DFT results

r2SCAN+rVV10 predicts that GeSb3Se6 (space group R3) has a density of states at the Fermi level of 0.30 per eV per atom.
GGA-PBEsol predicts that the (001) surface of Ti2NbCN2 (space group I4/mmm) (12.8 Å film) has a density of states within about 0.2 eV of the Fermi energy of 0.328 states/eV per atom.
r2SCAN+rVV10 gives BiY2As (space group P63/mmc) an Y 4d projected DOS at the Fermi level (states/eV per Y atom) of 0.22, a Bi 6s projected DOS at the Fermi level (states/eV per Bi atom) of 0.001, a Bi 6p projected DOS at the Fermi level (states/eV per Bi atom) of 0.16, an As 4s projected DOS at the Fermi level (states/eV per As atom) of 0.001 and an As 4p projected DOS at the Fermi level (states/eV per As atom) of 0.046.
r²SCAN predicts that kappa-phase NiMo4Hf9 has an average Bader volume per Hf atom of 18.2 Å³, an average Bader volume per Mo atom of 22.2 Å³ and an average Bader volume per Ni atom of 21.6 Å³.
PET-MAD-S 1.6 (machine-learned potential) gives the (010) surface of BaAg2Te2 (space group Pnma) (4.6 Å film) a surface energy σ of 0.40 J/m2.
r²SCAN predicts that the (10-10) surface of Ag3O (space group P-31m) has a surface energy σ of 0.86 J/m2.
vdW-DF2 predicts that InCd2CuS4 (space group I-42m) (remark: doubtful: it includes the strain energy of another functional's geometry) has an enthalpy of formation of -0.63 eV per atom.
r2SCAN+rVV10 gives Au (111) on top of Pt2B (0001) a separation work of 3.30 J/m2, a minimum atom–atom distance between film and substrate of 2.88 Å and a ΔΦ (Au relative to Pt2B) of -0.204 eV.
r²SCAN predicts that Ga3O7P (space group R3m) has a highest longitudinal-optic (LO) polar mode frequency of 1207 1/cm.
vdW-DF3-opt1 gives CdCaSi (space group P4/nmm) (constrained to the CaMgSi lattice) a density of states within about 0.2 eV of the Fermi energy of 0.215 states/eV per atom.
GGA-PBEsol gives Fe2Ni3Co5 (space group Amm2) a volume per atom of 10.5 Å^3/atom.
r2SCAN+rVV10 predicts that InS (space group R3m) has an enthalpy of formation of -0.62 eV per atom. Experiment gives InS (Pnnm) a formation enthalpy of -33 kcal/mol (298 K).